DFT results

| Compound | Space group | Case | Functional | Density of states within about 0.4 eV of the Fermi level [states/eV per atom] |
|---|---|---|---|---|
| GaSb$_{5}$ (gallium antimonide) | C2/c, #15 | at 6 GPa | TASK | 0.401 |
| AuB$_{2}$ (gold boride) | P6/mmm, #191 | - | DFT (r2SCAN) | 0.303 |